- Rb₃In₂Sb₃ (Cmcm, orthorhombic): r2SCAN+rVV10 unit cell volume 1171 Å³, number of atoms in the cell 32, volume per atom 36.60 Å³